DFT (r2SCAN) run on TbPdIn(11-21) (P-62m), PdIn-terminated, with Tb beneath finished: work function φ = 4.03 eV
DFT (r2SCAN) run on La₆Mg₂₃C(111) (Fm-3m), terminated by 3 La, with 3 Mg beneath finished: work function φ = 3.17 eV
DFT (r2SCAN) run on W3B2 (P4/mbm), (101) surface, 5.6 Å film finished: work function φ = 4.18 eV
DFT (r2SCAN) run on L21 Au₂MnAl(100), terminated by 2 Au, with MnAl beneath finished: work function φ = 4.77 eV